Calculated properties

Zr3TaC2N2 [R-3m] by r²SCAN → formation energy from the elements -1.43 eV/atom
cubic TaIrCo$_4$ [F-43m, no. 216] by PET-OMat-S (machine-learned potential) → formation energy from the elements -0.20 eV/atom
Fe3P [I-4] by r2SCAN+D4 → formation energy from the elements -0.29 eV/atom [observed: formation enthalpy = -40 kcal/mol, or -0.434 eV/atom (298 K)]
NbO2 [P-1] by r²SCAN → formation energy from the elements -2.76 eV/atom [observed: NbO2 (I41/a): formation enthalpy = -795.91 kJ/mol (298 K)]
Sr4Ga3Sn [Pmm2] by r²SCAN → formation energy from the elements -0.57 eV/atom
tetragonal V$_5$W$_3$Pd$_4$ [I4mm, no. 107] by r²SCAN → formation energy from the elements -0.04 eV/atom
tetragonal Y$_4$Zn$_2$MgAl [P4/mmm, no. 123], 2/2 SL by r²SCAN → formation energy from the elements -0.36 eV/atom
trigonal MoSiGe [P3$_2$12, no. 153] by RPA@r2SCAN → formation energy from the elements -0.24 eV/atom
trigonal Zn$_2$Al$_2$Se$_3$Te$_2$ [P-3m1, no. 164] by r2SCAN+D3(BJ) → formation energy from the elements -0.61 eV/atom
rhombohedral TaSeS [R3m, no. 160], R3m ordering, 15% unlike pairs by MACE-MPA-0 (machine-learned potential) (remark: doubtful: it includes the strain energy of another functional's geometry) → formation energy from the elements -0.93 eV/atom
K2CuI [Cmcm] by PET-MAD-S 1.6 (machine-learned potential) → formation energy from the elements -0.70 eV/atom
rhombohedral HgP$_2$ [R3m, no. 160] by r2SCAN+rVV10 → formation energy from the elements 0.04 eV/atom